DFT results

MoTi₂Li (Fm3̄m, #225) | r2SCAN | unit cell volume 247.2 Å³ | number of formula units Z 4
MgPbS₂ (R3m, #160) | PBE | unit cell volume (hexagonal axes) 686.9 Å³ | number of formula units Z 6
Al₂MgSe₄ (R3̄m, #166) | optB86b-vdW | cell volume (hexagonal axes) 508.6 Å³ | number of atoms in the cell 21
lead sulfide (P4/nmm, #129) | r²SCAN+rVV10 | unit cell volume 103.4 Å³ | number of formula units Z 2 | volume per atom 25.85 Å³
3R-MoSSe (R3m) | MACE-MPA-0+D3(BJ) (machine-learned potential) | cell volume V (hexagonal axes) 167.8 Å³ | number of formula units Z 3 | volume per atom 18.65 Å³
Ta₃ZrSi₄Te₄ (I4mm, #107) | rVV10 | cell volume V (Z = 2) 531.0 Å³ | volume per atom 22.13 Å³
InGeTe₃ (P3̄1m, #162) | r²SCAN+rVV10 | volume of the unit cell (10 atoms) 319.0 Å³ | volume per atom 31.90 Å³
manganese (Fm3̄m, #225) | SevenNet-0 (machine-learned potential) | conventional cell volume (4 atoms) 43.18 Å³
Cu₂Sr₃O₄I₂ (I4/mmm, #139) | r²SCAN+rVV10 | conventional cell volume (Z = 2) 422.2 Å³
Co₂Rb₃O₅ (P1, #1) | r²SCAN+U | cell volume V 220.8 Å³ | number of atoms in the cell 10
Ba4Si3O10 (I4/mmm) | SevenNet-0 (machine-learned potential) | cell volume V (Z = 2) 427.4 Å³
Zn₆InMg₃Ca₂ (I4mm, #107) | r2SCAN | unit cell volume 475.7 Å³ | number of atoms in the cell 24
orthorhombic cesium molybdate | r²SCAN+rVV10 | unit cell volume 624.4 Å³ | number of atoms in the cell 28
AlCl₂I (C2/m, #12) | LDA (remark: doubtful: it relaxed to a cell whose proportions differ from the given one's by over 8%) | volume of the unit cell 485.7 Å³ | number of formula units Z 4 | volume per atom 30.36 Å³
BiAsO4 (I41/a) | r2SCAN | unit cell volume (24 atoms) 303.8 Å³
BaYAgSe3 (Cmcm) | PBEsol | volume of the conventional unit cell 621.9 Å³ | number of atoms in the cell 24